Simulation summary

Task: estimate the HSE06 result for Ta2TiNb3W8Cr2 (Pm).
Answer: calculated electronic band gap 0.00 eV